First-principles data

PW91 predicts that CsPbI₃ [Pnma] has a unit cell volume of 946.4 Å³ and a number of formula units Z of 4.
r2SCAN gives In₂GaPSb₂ [P3m1] a unit cell volume of 358.2 Å³ and a number of formula units Z of 2.
r2SCAN predicts that LaPd₂Ga [R-3m] has a unit cell volume (hexagonal axes, 12 atoms) of 248.6 Å³.
r2SCAN gives CaPt(CN)₂ [Cmcm] a unit-cell volume of 410.4 Å³, a number of atoms in the cell of 24 and a volume per atom of 17.10 Å³.
PBEsol predicts that CsKF₂ [R-3m] has a unit cell volume (hexagonal axes) of 266.4 Å³ and a number of formula units Z of 3.
r2SCAN+rVV10 gives NiPdAs4 [P21/c] a conventional cell volume (12 atoms) of 202.4 Å³.
r2SCAN gives Ba3FeTiN4 [C2/c] a unit cell volume (Z = 8) of 1421 Å³.
LDA predicts that ZnInBiTe [R3m] has a volume of the unit cell (hexagonal axes, 12 atoms) of 390.9 Å³.